Simulation summary

Calculations on RhW (space group Pmma) with r2SCAN yield a lowest optical-branch frequency at the BZ center (negative for an imaginary mode) of 74.15 cm⁻¹. Calculations on Pd2VTiSi4 (space group P4/mmm) with PET-MAD-S 1.6 (machine-learned potential) yield a lowest optical-branch frequency at the BZ center (negative for an imaginary mode) of 92.78 cm⁻¹. Calculations on WVNb (space group I4mm) (constrained to the VCrW lattice) with PBEsol yield a lowest optical-branch frequency at the BZ center (negative for an imaginary mode) of 220.2 cm⁻¹. With GAM, we obtain for Al2Ru (space group I4/mmm) (-2.25% [110] uniaxial strain) a lowest optical-branch frequency at the BZ center (negative for an imaginary mode) of 281.5 cm⁻¹. With PBEsol, we obtain for Ga4InP2Sb3 (space group R3m) (constrained to the InGa4P2As3 lattice) a lowest optical-branch frequency at the BZ center (negative for an imaginary mode) of 16.11 cm⁻¹. With PBEsol, we obtain for AgCs2I (space group P4/mmm) a lowest optical-branch frequency at the BZ center (negative for an imaginary mode) of 39.19 cm⁻¹, a one-third of the trace of the high-frequency dielectric tensor of 5.114 and a directionally averaged long-wavelength refractive index of 2.261. Calculations on Y2AlSi2 (space group Immm) with HISS yield a lowest optical-branch frequency at the BZ center (negative for an imaginary mode) of 155.9 cm⁻¹. Calculations on ZnCsP (space group P-6m2) with optB88-vdW yield a lowest optical-branch frequency at the BZ center (negative for an imaginary mode) of 77.42 cm⁻¹. Calculations on In2AsN (space group P4/mmm) (8 GPa) with PET-OMat-S (machine-learned potential) yield a lowest optical-branch frequency at the BZ center (negative for an imaginary mode) of -160.9 cm⁻¹. Calculations on Al2GaInSb4 (space group P-4m2) with PBEsol yield a lowest optical-branch frequency at the BZ center (negative for an imaginary mode) of 39.90 cm⁻¹, a direction-averaged lattice contribution to the thermal conductivity at 300 K of 14.94 W/m·K, an in-plane (⊥ c) lattice thermal conductivity at 300 K of 16.08 W/m·K and a mean κ_lat of the monoisotopic crystal at T = 300 K of 15.08 W/m·K. Calculations on CdSr2Sb2 (space group Cmc2_1) (+0.5% [001] uniaxial strain) with PBEsol yield a lowest optical-branch frequency at the BZ center (negative for an imaginary mode) of 50.95 cm⁻¹. With SevenNet-0 (machine-learned potential), we obtain for PtFe7 (space group I4/mmm) a lowest optical-branch frequency at the BZ center (negative for an imaginary mode) of 46.99 cm⁻¹.